With DFT-LDA, we obtain for Mo2P2O [R-3m] a volume of the unit cell (hexagonal axes, Z = 3) of 260.1 Å³.

With DFT (PBEsol), we obtain for Ni7PdSi8 [P-1] a volume of the unit cell (32 atoms) of 389.4 Å³.

Calculations on Ta2C [I4/mcm] with DFT (PBEsol) yield a volume of the unit cell of 152.5 Å³ and a number of atoms in the cell of 12.

With r2SCAN meta-GGA, we obtain for Pd3ZnIn2 [P4/mmm] a volume of the unit cell of 97.62 Å³ and a number of atoms in the cell of 6.